Calculated properties

monoclinic Sr2TmTaO6 (space group P21/c) | DFT (r2SCAN) | average partial charge on strontium by Bader partitioning 1.62 e | average partial charge on thulium by Bader partitioning 2.18 e | average partial charge on tantalum by Bader partitioning 3.01 e | average partial charge on oxygen by Bader partitioning -1.40 e
monoclinic ZnGeF4 (space group C2/c) | r2SCAN+rVV10 | average partial charge on zinc by Bader partitioning 1.52 e | average partial charge on germanium by Bader partitioning 1.54 e | average partial charge on fluorine by Bader partitioning -0.76 e
Ca4CrN4 (space group P-1) | DFT (r2SCAN) | average partial charge on calcium by Bader partitioning 1.41 e | average partial charge on chromium by Bader partitioning 1.57 e | average partial charge on nitrogen by Bader partitioning -1.80 e
Y2MgZn6 (space group P-3m1) | DFT (r2SCAN) | average partial charge on yttrium by Bader partitioning 1.56 e | average partial charge on magnesium by Bader partitioning 1.44 e | average partial charge on zinc by Bader partitioning -0.76 e
monoclinic ScZrCo (space group Cm) | DFT (r2SCAN) | average partial charge on scandium by Bader partitioning 1.28 e | average partial charge on zirconium by Bader partitioning 0.61 e | average partial charge on cobalt by Bader partitioning -1.89 e
tetragonal Rh4ZnGe2 (space group P4/mmm) | DFT (r2SCAN) | average partial charge on rhodium by Bader partitioning -0.38 e | average partial charge on zinc by Bader partitioning 0.56 e | average partial charge on germanium by Bader partitioning 0.48 e
orthorhombic Sr4Bi2S (space group Cmce) | r2SCAN+rVV10 | average partial charge on strontium by Bader partitioning 1.41 e | average partial charge on bismuth by Bader partitioning -2.04 e | average partial charge on sulfur by Bader partitioning -1.57 e
tetragonal Zr5Cd3 (space group P4/mmm) | DFT (r2SCAN) | average partial charge on zirconium by Bader partitioning 0.59 e | average partial charge on cadmium by Bader partitioning -0.90 e
tetragonal Sc5CoAu4 (space group P4/mmm) | DFT (r2SCAN) | average partial charge on scandium by Bader partitioning 1.61 e | average partial charge on cobalt by Bader partitioning -1.46 e | average partial charge on gold by Bader partitioning -1.65 e
orthorhombic Y4CuSe3 (space group Cmmm) | DFT (r2SCAN) | average partial charge on yttrium by Bader partitioning 1.69 e | average partial charge on copper by Bader partitioning -2.05 e | average partial charge on selenium by Bader partitioning -1.57 e
monoclinic Sr2OSe (space group P21/c) | r2SCAN+rVV10 | average partial charge on strontium by Bader partitioning 1.51 e | average partial charge on oxygen by Bader partitioning -1.52 e | average partial charge on selenium by Bader partitioning -1.50 e
monoclinic Sr2CoRhO6 (space group C2/m) | r2SCAN+U | average partial charge on strontium by Bader partitioning 1.64 e | average partial charge on cobalt by Bader partitioning 1.73 e | average partial charge on rhodium by Bader partitioning 1.82 e | average partial charge on oxygen by Bader partitioning -1.14 e
hexagonal CeNbGe3 (space group P63/mmc) | DFT (r2SCAN) | average partial charge on cerium by Bader partitioning 1.52 e | average partial charge on niobium by Bader partitioning 0.84 e | average partial charge on germanium by Bader partitioning -0.79 e
monoclinic CaSnI4 (space group C2/m) | r2SCAN+rVV10 | average partial charge on calcium by Bader partitioning 1.52 e | average partial charge on tin by Bader partitioning 0.97 e | average partial charge on iodine by Bader partitioning -0.62 e
NbZn13 (space group C2/m) | DFT (r2SCAN) | average partial charge on niobium by Bader partitioning 0.61 e | average partial charge on zinc by Bader partitioning -0.05 e
triclinic C4H6FKN2O6S (space group P-1) | r2SCAN+rVV10 | average partial charge on fluorine by Bader partitioning -0.67 e